Computed values

iron trigallide (FeGa3) in P42/mnm
functional: PBEsol
volume of the conventional unit cell: 249.3 Å³
number of formula units Z: 4

Ca3PClBr2 in P4/mmm
functional: HSE06
cell volume: 197.7 Å³
number of formula units Z: 1
volume per atom: 28.24 Å³

Ta2Ti3Ir in R-3m
functional: vdW-DF3-opt2
unit cell volume (hexagonal axes, Z = 3): 295.8 Å³
volume per atom: 16.44 Å³

Zr3PdPtNiAl3 in P-6
functional: r2SCAN
unit cell volume: 153.8 Å³
number of atoms in the cell: 9

Nb5N6 in P63/mcm
functional: PBEsol
volume of the unit cell: 239.4 Å³
number of atoms in the cell: 22
volume per atom: 10.88 Å³

Ti3S in Cmcm
functional: PBEsol
cell volume: 232.8 Å³
number of formula units Z: 4

Al2Mo in Fm-3m
functional: EAM (force field)
unit cell volume: 254.4 Å³
number of atoms in the cell: 12

CoNiTe2O2 in P4mm
functional: r2SCAN
remark: doubtful
volume of the conventional unit cell (6 atoms): 107.2 Å³